Computed values

## NaCl-type BaTe, +1.5% uniaxial strain along [110]
DFT (PBEsol) results
Poisson's ratio (Hill average): 0.263
longitudinal speed of sound in a polycrystal: 3.247 km/s
transverse speed of sound in a polycrystal: 1.841 km/s
elastic Debye temperature: 175.1 K

## rock-salt ScN
DFT (PBE) results
Poisson's ratio (Hill average): 0.190
longitudinal speed of sound in a polycrystal: 9.763 km/s
transverse speed of sound in a polycrystal: 6.042 km/s
elastic Debye temperature: 879.6 K
lab value: Debye temperature 721 K